Ac2NiMnO6 (space group P-3m1) was studied in r²SCAN+U fit to orders, Monte Carlo, where its TC from Jij fitted to energies of spin configurations equals 225 K.